Simulation summary

| Formula | Symmetry | Theory | Result |
|---|---|---|---|
| Cu₂NiIr | P4mm | LDA | unit cell volume (4 atoms) 46.28 Å³ |
| Zr₂K₂O₅ | Pnna | r2SCAN | unit cell volume 551.5 Å³; number of atoms in the cell 36; volume per atom 15.32 Å³ |